Calculated properties

Pd₃Sr₂O₈ (R-3m, No. 166), p-type carriers by HSE06 + spin-orbit coupling => highest power factor over relaxation time (300 K) 7.6 ×10¹⁰ W/(m K² s), highest power factor over relaxation time (600 K) 13 ×10¹⁰ W/(m K² s), highest power factor over relaxation time (900 K) 17 ×10¹⁰ W/(m K² s)
SnAu₂F₈ (P-1, No. 2) by r2SCAN+rVV10 => gap slope with pressure 8.5 meV/GPa, calculated gap slope with log volume -0.28 eV, calculated least direct gap slope with log volume -0.12 eV, hydrostatic bulk modulus 33.2 GPa
Zn₂Cu₃Ni₃B (P-62m, No. 189) by DFT (r2SCAN) => unscreened plasma energy of free electrons 5.27 eV, least unscreened plasma energy over polarisations 4.93 eV, lowest plasmon 13.83 eV, sunlight absorbed by an opaque piece 39 %, daylight through a 10 nm film 19 %, width of hyperbolic range 0.00 eV
Al2SiSe (I-42d) by DFT (r2SCAN) => refractive indices for light polarised (across c) 2.971, refractive indices for light polarised (along c) 3.028
Ga4P2AsSb (P2221), Sn substituting for As, 1 in 4 by DFT (r2SCAN) (remark: doubtful) => net spin moment of the cell 0.321 μB, largest spin moment on one atom 0.052 μB
Zn₈Ir₄Mg (I4/mmm, No. 139) by DFT (r2SCAN) => states at the Fermi level 0.29 per eV per atom
Cu₄BaP₂ (Cmmm, No. 65) by DFT (r2SCAN) (remark: metallic, and in good metals electrons carry most of the heat) => bulk over shear modulus 2.32, longitudinal sound speed 4.39 km/s, transverse sound speed 2.30 km/s, mean sound speed 2.57 km/s, Debye temperature 296 K, minimum lattice thermal conductivity 0.75 W/(m K)
2H-SiC, uniaxially strained by +1.6% along [1-100] by DFT (r2SCAN) => lowest optical phonon at the zone centre (negative if imaginary) 270.1 cm⁻¹, mean lattice thermal conductivity at 300 K 417.9 W/(m K), lattice thermal conductivity across the c axis at 300 K 439.0 W/(m K), mean lattice thermal conductivity at 300 K with a single isotope of each element 468.5 W/(m K) [experimental value: unstrained SiC (6H, P63mc): thermal conductivity 5 W/(cm K); unstrained SiC (hexagonal α, P63mc): thermal conductivity 490 W/(m K) (single crystal, in the basal plane, 298 K)]
Ca₂PbSrBa₄Se₆S₂ (P1, No. 1) by DFT (PBEsol) => energy of mixing from Ba2SrCaSe3S and Ba2PbCaSe3S in the P1 structure 0.506 meV/atom
Mg₂SrS₃ (P-3m1, No. 164), self-localized hole by DFT (r2SCAN) => trapping energy 0.09 eV, level above valence band 0.98 eV, distortion energy 0.89 eV, hopping barrier 0.09 eV
Zr2IrSi2 (Immm) by DFT (r2SCAN) => unscreened plasma energy of free electrons 3.53 eV, least unscreened plasma energy over polarisations 2.78 eV, lowest plasmon 19.08 eV, sunlight absorbed by an opaque piece 46 %, daylight through a 10 nm film 26 %, width of hyperbolic range 0.00 eV
La₃AsO₃ (R-3, No. 148) by hybrid DFT (HSE06) => calculated band gap 1.22 eV
bcc W(110) deposited on TmOI(001) by r2SCAN+rVV10 (remark: this method failed a lab check: work of separation) => work of separation 0.468 J/m²
SnPd₃ (Pmmn, No. 59) by DFT (r2SCAN) => mean interband ε2 from 800 to 2500 nm 23
Ba₂SiSe₄ (P2₁/m, No. 11), substitutional bromine impurity at the selenium site, crystallographic site 2e at (0.64, 0.25, 0.95), synthesis conditions most favoring the defect by r2SCAN+rVV10 with HSE06 band edges => formation energy with Fermi level at valence band top (charge +1) -0.38 eV, formation energy with Fermi level at valence band top (charge 0) 1.50 eV, formation energy with Fermi level at valence band top (charge -1) 3.52 eV
FeCeLi₂H₈ (P2/m, No. 10) by DFT (r2SCAN) => electrons per atom (filled shells, Ce 5d) 1.9, band centre from the Fermi level (filled shells, Ce 5d) -3.61 eV, electrons per atom (filled shells, Ce 4f) 1.2, band centre from the Fermi level (filled shells, Ce 4f) -0.40 eV, electrons per atom (filled shells, Fe 3d) 6.9, band centre from the Fermi level (filled shells, Fe 3d) -2.31 eV
Sb₂Te₃(0001) deposited on Rb₂TeCl₆(111) by r2SCAN+rVV10 => work of separation 0.225 J/m², shortest distance across 3.69 Å, interface dipole 0.128 eV
Cu₃Ti₂ (I4/mmm, No. 139) by DFT (r2SCAN) => magnetic moment 0.00 μB/atom
AgBi4F13 (I-4), holes by HSE06 + spin-orbit coupling (remark: The holes are so heavy that they may hop rather than move in bands, which the calculation assumes) => Seebeck coefficient at 600 K (doping 1e+18 per cm³) 812 μV/K, Seebeck coefficient at 600 K (doping 1e+19 per cm³) 613 μV/K, Seebeck coefficient at 600 K (doping 1e+20 per cm³) 414 μV/K, Seebeck coefficient at 600 K (doping 1e+21 per cm³) 211 μV/K
AlGa₃Cu₄Sc₂ (P-4m2, No. 115) by DFT (r2SCAN) => shear modulus 27.3 GPa, Young's modulus 75.7 GPa, Poisson ratio 0.38, density 6.15 g/cm³, hydrostatic bulk modulus 108 GPa, universal anisotropy index 2.8
Gd2SnI2 (P-3m1) by r2SCAN+rVV10 => rms displacement along one axis at 0 K (Gd) 0.037 Å, rms displacement along one axis at 0 K (Sn) 0.037 Å, rms displacement along one axis at 0 K (I) 0.044 Å
I4/mcm Hf2Si(001) on P-4m2 HgCdTe2(001) [zincblende (100)] by r2SCAN+rVV10 (remark: this method failed a lab check: work of separation) => work of separation 2.55 J/m²
In₂AlMg (I-4m2, No. 119), +3% equibiaxial strain in (001), other strain components zero by DFT (PBEsol) => density of states within about 0.2 eV of the Fermi level 0.415 states/eV per atom, mean Fermi velocity 12.08 10⁵ m/s, mean in-plane stress, positive in tension 2.741 GPa
W₂InAgO₈ (P2/c, No. 13), substitutional nickel impurity at the indium site, at the allowed chemical potentials that minimize its formation energy by r2SCAN with HSE06 band edges => formation energy with Fermi level at valence band top (charge -1) 2.19 eV, formation energy with Fermi level at valence band top (charge -3) 9.76 eV
Co₂Ti₃Si₄ (C2/m, No. 12) by DFT (r2SCAN) => resistivity times mean free path along worst axis 44.0 ×10⁻¹⁶ Ω m²
Mo₃Nb (Fm-3m, No. 225) by r2SCAN+SOC => volume 16.1 Å³/atom
body-centered cubic Sr by DFT (r2SCAN) => elastic constant (C11) 13.2 GPa, elastic constant (C12) 11.4 GPa, elastic constant (C44) 11.2 GPa
Ga₂SrBa₄Li₂P₄H₂S₂ (P2₁/c, No. 14) by DFT (r2SCAN) => density 3.94 g/cm³, energy above competing phases 39 meV/atom, cohesive energy 3.75 eV/atom
chalcopyrite GaSb₀.₅As₀.₅ by r2SCAN + spin-orbit coupling (remark: The undoped crystal's own electrons and holes change the coefficient by 10 μV/K or more up to 10¹⁸ per cm³ at 900 K, and the second set's often at heavier doping and lower temperature too. Those values hang on the gap, and on giving electrons and holes the same relaxation time. r2SCAN usually makes a gap too narrow. HSE06 gives these bands a gap of 0.97 eV) => undoped Seebeck coefficient (a, 300 K) -744 μV/K, undoped Seebeck coefficient (a, 600 K) -374 μV/K, undoped Seebeck coefficient (a, 900 K) -283 μV/K, undoped Seebeck coefficient (c, 300 K) -733 μV/K, undoped Seebeck coefficient (c, 600 K) -371 μV/K, undoped Seebeck coefficient (c, 900 K) -274 μV/K
In₃Gd₅O (I4/mcm, No. 140) by DFT (r2SCAN) => electrons per atom (filled shells, In 5p) 2.4, band centre from the Fermi level (filled shells, In 5p) -1.28 eV, electrons per atom (filled shells, O 2p) 4.7, band centre from the Fermi level (filled shells, O 2p) -5.52 eV
Cs2TlZrOF5 (I4mm) by DFT (r2SCAN) => field gradient Vzz (Zr) -11.8 ×10²¹ V/m², field gradient's asymmetry (Zr) 0.00, quadrupole coupling size (Zr) 50.1 MHz, highest NQR line (Zr) 15.0 MHz, field gradient Vzz (O) -2.59 ×10²¹ V/m², field gradient's asymmetry (O) 0.00
BaF₂(111) deposited on Ge₂Sb₂Te₅(0001) by r2SCAN+rVV10 => work of separation 0.298 J/m², shortest distance across 3.48 Å, interface dipole -0.214 eV